* As1 Ba6 Bi2 P1 (P21/c): r2SCAN+rVV10 As 4s electron count per atom (filled states) 1.8, barycentre of the filled part of the As 4s band referenced to the valence band edge Ev -8.65 eV, As 4p electron count per atom (filled states) 5.0, barycentre of the filled part of the As 4p band referenced to the valence band edge Ev -0.70 eV, P 3p electron count per atom (filled states) 5.0, barycentre of the filled part of the P 3p band referenced to the valence band edge Ev -0.79 eV
* Sc8CO3N4 (R-3m): r2SCAN meta-GGA Sc 3d electron count per atom (filled states) 1.5, centroid of the occupied Sc 3d PDOS (EF = 0) -4.09 eV, C 2p electron count per atom (filled states) 3.5, centroid of the occupied C 2p PDOS (EF = 0) -2.52 eV, O 2p electron count per atom (filled states) 5.0, centroid of the occupied O 2p PDOS (EF = 0) -6.42 eV
* Cs3PaU2O9 (cesium protactinium uranium oxide) (P-3m1): r2SCAN meta-GGA U 6d electron count per atom (filled states) 1.6, barycentre of the filled part of the U 6d band referenced to the valence band edge Ev -4.21 eV, U 5f electron count per atom (filled states) 2.6, barycentre of the filled part of the U 5f band referenced to the valence band edge Ev -1.80 eV, O 2p electron count per atom (filled states) 4.7, barycentre of the filled part of the O 2p band referenced to the valence band edge Ev -3.03 eV
* Br2 C1 Ca1 Eu1 N2 (Cm): r2SCAN meta-GGA N 2p electron count per atom (filled states) 4.0, barycentre of the filled part of the N 2p band referenced to the valence band edge Ev -5.89 eV, Br 4p electron count per atom (filled states) 5.5, barycentre of the filled part of the Br 4p band referenced to the valence band edge Ev -5.05 eV
* In2WO6 (P212121): r2SCAN meta-GGA O 2p electron count per atom (filled states) 4.9, barycentre of the filled part of the O 2p band referenced to the valence band edge Ev -2.12 eV
* CH3NdO7S (P43): r2SCAN+rVV10 Nd 5d electron count per atom (filled states) 1.1, barycentre of the filled part of the Nd 5d band referenced to the valence band edge Ev -3.90 eV, H 1s electron count per atom (filled states) 0.5, barycentre of the filled part of the H 1s band referenced to the valence band edge Ev -6.14 eV, C 2p electron count per atom (filled states) 1.9, barycentre of the filled part of the C 2p band referenced to the valence band edge Ev -5.89 eV
* AuPuI6 (gold plutonium iodide) (P-1): r2SCAN+rVV10 Au 5d electron count per atom (filled states) 9.3, barycentre of the filled part of the Au 5d band referenced to the valence band edge Ev -4.53 eV, Pu 6d electron count per atom (filled states) 1.9, Pu 5f electron count per atom (filled states) 5.4, barycentre of the filled part of the Pu 5f band referenced to the valence band edge Ev -0.66 eV, I 5p electron count per atom (filled states) 5.2
* K2Cr2SnS6 (potassium chromium tin sulfide) (C2/m): r2SCAN meta-GGA K 3p electron count per atom (filled states) 6.0, barycentre of the filled part of the K 3p band referenced to the valence band edge Ev -13.46 eV, Cr 3d electron count per atom (filled states) 4.6, barycentre of the filled part of the Cr 3d band referenced to the valence band edge Ev -1.57 eV, Sn 5s electron count per atom (filled states) 1.2, barycentre of the filled part of the Sn 5s band referenced to the valence band edge Ev -7.58 eV
* orthorhombic yttrium nickelate: r2SCAN+U Y 4d electron count per atom (filled states) 1.1, centroid of the occupied Y 4d PDOS (EF = 0) -3.52 eV, Ni 3d electron count per atom (filled states) 8.1, centroid of the occupied Ni 3d PDOS (EF = 0) -3.77 eV, O 2p electron count per atom (filled states) 5.0, centroid of the occupied O 2p PDOS (EF = 0) -3.02 eV
* C36H30N4 (P-1): r2SCAN+rVV10 C 2p electron count per atom (filled states) 2.8, barycentre of the filled part of the C 2p band referenced to the valence band edge Ev -4.94 eV, H 1s electron count per atom (filled states) 0.7, barycentre of the filled part of the H 1s band referenced to the valence band edge Ev -5.05 eV, N 2p electron count per atom (filled states) 3.4, barycentre of the filled part of the N 2p band referenced to the valence band edge Ev -3.94 eV
* double perovskite BaPrMn2O6: r2SCAN+U Ba 5p electron count per atom (filled states) 5.9, centroid of the occupied Ba 5p PDOS (EF = 0) -11.20 eV, Pr 5d electron count per atom (filled states) 1.2, centroid of the occupied Pr 5d PDOS (EF = 0) -3.60 eV, Mn 3d electron count per atom (filled states) 4.9, centroid of the occupied Mn 3d PDOS (EF = 0) -4.35 eV
* Sc2ZrSe (Cmcm): r2SCAN meta-GGA Sc 3d electron count per atom (filled states) 2.0, centroid of the occupied Sc 3d PDOS (EF = 0) -1.38 eV, Zr 4d electron count per atom (filled states) 3.2, centroid of the occupied Zr 4d PDOS (EF = 0) -1.38 eV, Se 4p electron count per atom (filled states) 4.5, centroid of the occupied Se 4p PDOS (EF = 0) -5.38 eV